First-principles data

* cubic perovskite SrNbO3 (No. 221): r2SCAN average Bader volume of Sr 16.6 Å^3, average Bader volume of Nb 9.7 Å^3, average Bader volume of O 13.2 Å^3
* monoclinic La3Rh2Zn4 (No. 12): r2SCAN average Bader volume of La 22.7 Å^3, average Bader volume of Rh 25.5 Å^3, average Bader volume of Zn 20.0 Å^3
* orthorhombic TiAu2Zn2 (No. 63): r2SCAN average Bader volume of Ti 10.3 Å^3, average Bader volume of Au 21.2 Å^3, average Bader volume of Zn 13.3 Å^3
* Hf4V2In5 (P2/m): r2SCAN average Bader volume of Hf 18.0 Å^3, average Bader volume of V 16.7 Å^3, average Bader volume of In 25.5 Å^3
* Ca2Ta2O7 (Cmc21): r2SCAN average Bader volume of Ca 12.3 Å^3, average Bader volume of Ta 9.0 Å^3, average Bader volume of O 14.5 Å^3
* monoclinic NbAl (No. 11): r2SCAN average Bader volume of Nb 18.4 Å^3, average Bader volume of Al 15.0 Å^3
* tetragonal Li2ClF (No. 129): r2SCAN average Bader volume of Li 3.3 Å^3, average Bader volume of Cl 29.8 Å^3, average Bader volume of F 14.6 Å^3
* RbLuMgS3 (Cmcm): r²SCAN+rVV10 average Bader volume of Rb 28.2 Å^3, average Bader volume of Lu 13.9 Å^3, average Bader volume of Mg 5.8 Å^3, average Bader volume of S 35.1 Å^3
* HfTaCAs (P63mc): r2SCAN average Bader volume of Hf 12.4 Å^3, average Bader volume of Ta 12.7 Å^3, average Bader volume of C 13.2 Å^3, average Bader volume of As 21.2 Å^3
* PbNiCr2O8 (P-3m1): r²SCAN+U average Bader volume of Pb 20.3 Å^3, average Bader volume of Ni 8.5 Å^3, average Bader volume of Cr 7.2 Å^3, average Bader volume of O 15.5 Å^3
* monoclinic sodium chromium diphosphate (NaCrP2O7) (No. 14): r²SCAN+U average Bader volume of Na 8.8 Å^3, average Bader volume of Cr 7.6 Å^3, average Bader volume of P 2.8 Å^3, average Bader volume of O 14.8 Å^3
* tetragonal Cs2EuI2Cl2 (No. 139): r²SCAN+rVV10 average Bader volume of Cs 40.8 Å^3, average Bader volume of Eu 20.1 Å^3, average Bader volume of I 60.5 Å^3, average Bader volume of Cl 34.0 Å^3